First-principles data

* AgCu2AsTe4 (space group I-42m), +0.8% biaxial strain in the (001) plane: DFT (r2SCAN) lowest optical phonon at the zone centre (negative if imaginary) 35.40 cm⁻¹
* Li₂CaSnF₈ (space group I4̄): hybrid DFT (HSE06) theoretical band gap 7.24 eV
* Cu₂ScInO₄ (space group P3̄m1), at a temperature of 600 K: DFT (r2SCAN) lattice thermal conductivity within one 100 nm grain (a) 5.7 W/(m K), lattice thermal conductivity within one 100 nm grain (b) 5.7 W/(m K), lattice thermal conductivity within one 100 nm grain (c) 7.3 W/(m K)
* a-Hf₀.₆Si₀.₄O₁.₂₂N₀.₅₂ deposited on 4H-SiC: DFT (r2SCAN) (remark: a learned potential made the glass) insulator density 6.649 g/cm³, insulator's optical permittivity 3.990
* Zr4Ru7Si2Sb2 (space group Cmm2), (010) surface: DFT (PBEsol) surface energy 1.76 J/m²
* Ag₅Ga₄ (space group I4/mmm): DFT (r2SCAN) states at the Fermi level 0.32 per eV per atom
* Li2CaCdSb2 (space group Pmc21): DFT (r2SCAN) nearest neighbours (Li–Sb) 2.77 Å, nearest neighbours (Cd–Sb) 2.83 Å, nearest neighbours (Ca–Sb) 3.13 Å
* Cs2PdF6 (space group Fm-3m): PET-MAD-S 1.6 (machine-learned potential) shear modulus (Hill average) 17.24 GPa, Young's modulus (Hill average) 39.24 GPa, elastic constant C11 41.41 GPa, elastic constant C12 6.38 GPa, elastic constant C44 17.07 GPa, Poisson's ratio (Hill average) 0.138
* wolframite-type gallium tantalate, (001) in-plane biaxial strain of +2%: DFT (r2SCAN) mean electron mass 0.92 electron masses
* ScNi₉Sn₂ (space group P4/mmm): DFT (r2SCAN) states at Fermi level with spin-orbit coupling 0.60 per eV per atom
* ScTaO4 (space group P21/c), holes: r²SCAN with spin–orbit coupling Seebeck coefficient at 900 K (doping 1e+18 per cm³) 750 μV/K, Seebeck coefficient at 900 K (doping 1e+19 per cm³) 552 μV/K, Seebeck coefficient at 900 K (doping 1e+20 per cm³) 355 μV/K, Seebeck coefficient at 900 K (doping 1e+21 per cm³) 173 μV/K
* Ca2Ge (space group Pnma), at 300 K: DFT (r2SCAN) cubic forces at classical thermal displacements percent of harmonic 18, four phonon percent of heat carrying phonons scattering 8, tunnelling percent of conductivity 11
* RuCo₂Ni (space group R3m): hybrid DFT (HSE06) (remark: doubtful: it includes the strain energy of another functional's geometry) energy of formation 0.09 eV per atom
* neodymium tritelluride (space group Cmcm): r²SCAN+rVV10 unscreened plasma energy of free electrons 5.83 eV, least unscreened plasma energy over polarisations 0.63 eV, lowest plasmon 16.18 eV, plasmonic quality −ε1/ε2 at 633 nm 0.82, sunlight absorbed by an opaque piece 43 %
* HfZrTiNi₃PdAs₄ (space group Pm): HSE06 with spin–orbit coupling undoped conductivity over relaxation time (300 K) 18 ×10¹⁸ per Ω m s, undoped conductivity over relaxation time (600 K) 20 ×10¹⁸ per Ω m s, undoped conductivity over relaxation time (900 K) 23 ×10¹⁸ per Ω m s
* Ru2NbAl (space group P4/mmm): DFT (r2SCAN) interband ε2 (0.5 eV) 7.9, interband ε2 (0.75 eV) 25, interband ε2 (1 eV) 18, interband ε2 (1.25 eV) 19, interband ε2 (1.5 eV) 20, interband ε2 (2 eV) 25
* ordered Sc₀.₅In₀.₅N (space group P2/m): DFT (r2SCAN) density 5.62 g/cm³, energy above competing phases 199 meV/atom, cohesive energy 4.94 eV/atom
* Ca₂MnTaO₆ (space group P1̄): hybrid DFT (HSE06) theoretical least direct gap 3.09 eV, theoretical band gap with spin-orbit coupling 3.09 eV
* ordered LiSn₀.₅Si₀.₅S₂ (space group I4̄2m): G0W0 from HSE06 with spin-orbit coupling inversion energy by G0W0 (negative if inverted) 3.37 eV, margin of the class by G0W0 3.37 eV
* BaV2O6·H2O (space group P212121): rev-vdW-DF2 isotropic shear modulus 17.7 GPa, isotropic Young's modulus 45.5 GPa, isotropic Poisson's ratio 0.282, elastic constant C11 62.6 GPa, elastic constant C12 30.8 GPa, elastic constant C13 24.4 GPa
* YAlCl6 (space group C2), -2% biaxial strain in the (001) plane: rev-vdW-DF2 mean electron mass 1.08 electron masses
* Sc₄AuZnGa₂ (space group R3̄m), Li incorporated on the Zn sublattice (Li_Zn), site fraction 1/4: hybrid DFT (HSE06) substitution energy 0.32 eV
* CdCoO2 (space group R-3m): DFT (r2SCAN) net moment 0.00 μB per atom
* dititanium nitride (space group R3̄m): DFT (r2SCAN) absorption of a small sphere in water (400 to 700 nm) 15 μm²/μm³, absorption of a small sphere in water (700 to 1350 nm) 5.7 μm²/μm³
* Ga₂SbSe₄ (space group P4/nnc), Br incorporated on the Se sublattice (Br_Se): r²SCAN+rVV10 with HSE06 band edges zero phonon line (hole capture at charge -3) 1.55 eV, relaxation energy (hole capture at charge -3) 0.19 eV, mean phonon energy (hole capture at charge -3) 21 meV, lower bound on the Huang Rhys factor (hole capture at charge -3) 9.1, classical barrier to nonradiative capture (hole capture at charge -3) 2.46 eV, emission peak if radiative (hole capture at charge -3) 1.36 eV
* La6MnSn2S14 (space group P3), at 600 K: DFT (r2SCAN) lattice thermal conductivity 0.79 W/(m K), isotopically pure lattice thermal conductivity 0.79 W/(m K), lattice thermal conductivity in 100 nm grains 0.68 W/(m K), lattice thermal diffusivity 0.47 mm²/s, isochoric heat capacity 1.66 MJ/(m³ K), heat capacity weighted anharmonic linewidth percent of frequency 6.8
* LaCoB (space group P4/nmm): r²SCAN+rVV10 unscreened plasma energy of free electrons 3.25 eV, least unscreened plasma energy over polarisations 2.45 eV, lowest plasmon 11.35 eV, sunlight absorbed by an opaque piece 48 %, daylight through a 10 nm film 27 %, width of hyperbolic range 0.00 eV
* RuSn₄ (111) (space group Ccce): DFT (PBEsol) work function 4.16 eV
* ordered CaIn₀.₅Al₀.₅ (space group Amm2): DFT (r2SCAN) reflectance (450 nm) 56 %, reflectance (550 nm) 57 %, reflectance (633 nm) 62 %, reflectance (650 nm) 63 %
* amorphous silicon boron oxynitride (B/(Si+B) = 0.09, N/(N+O) = 0.36): r²SCAN+rVV10 (remark: a learned potential made the glass) density 2.457 g/cm³, Young's modulus 108.504 GPa, mean coordination of the cations 3.867, mean bond length 1.656 Å, formation energy -2.129 eV/atom
* Sr3Zn6Al3SiGe2 (space group C2): vdW-DF-cx density of states within about 0.4 eV of the Fermi level 0.229 states/eV per atom
* Rb₃AcTa₂O₈ (space group P3̄m1): DFT (r2SCAN) r2SCAN gap without the coupling 4.65 eV